## MoNbCN in P2₁/m
HISS results
volume of the conventional unit cell: 84.06 Å³
number of atoms in the cell: 8
volume per atom: 10.51 Å³